Calculated properties

When In2 P1 Sb1 (P3m1, no. 156) is calculated with PET-MAD-S 1.6 (machine-learned potential), the volume of the conventional unit cell is 120.5 Å³ and the number of formula units Z is 1.
When Ba1 Pa1 Rb1 Se4 (I4mm, no. 107) is calculated with r²SCAN+rVV10, the volume of the conventional unit cell (14 atoms) is 492.2 Å³.
We ran GGA-PBE on LiCoPtAl4 (P4/mmm) and found that its volume of the conventional unit cell (Z = 1) is 103.0 Å³.
We ran r²SCAN on Ag2 C3 Se3 (P-1, no. 2) and found that its volume of the conventional unit cell (16 atoms) is 309.0 Å³.
We ran PET-OMat-S (machine-learned potential) on Al2 Cu3 Fe1 Hf2 (P3m1, no. 156) and found that its volume of the conventional unit cell (8 atoms) is 120.4 Å³.
When NaInGeSe4 (I-4) is calculated with r²SCAN+rVV10, the volume of the conventional unit cell (Z = 2) is 385.3 Å³ and the volume per atom is 27.52 Å³.
When Er2 Ni2 Pb1 (Cmmm, no. 65) is calculated with r²SCAN, the volume of the conventional unit cell is 200.5 Å³ and the number of atoms in the cell is 10.
When Bi1 Nb1 O6 Pb2 (P4/mmm, no. 123) is calculated with GGA-PBEsol, the volume of the conventional unit cell (10 atoms) is 148.8 Å³.
We ran GGA-PBEsol on 3C-aluminium nitride and found that its volume of the conventional unit cell (Z = 4) is 83.89 Å³.
When Ag2 Cs1 K1 Te2 (P-3m1, no. 164) is calculated with PET-OMAD-S (machine-learned potential), the volume of the conventional unit cell (6 atoms) is 200.6 Å³.
We ran GGA-PBEsol on Hf1 N3 Nb2 (P-3m1, no. 164) and found that its volume of the conventional unit cell (6 atoms) is 64.54 Å³.
When Nb1 Ta6 (R-3, no. 148) is calculated with MACE-MPA-0 (machine-learned potential), the volume of the conventional unit cell (hexagonal axes, 21 atoms) is 384.8 Å³ and the volume per atom is 18.32 Å³.